formula & symmetry & functional & magnon bandwidth [meV] \\
\hline
EuRh$_2$ & Fd$\bar{3}$m & r²SCAN+U & 27 \\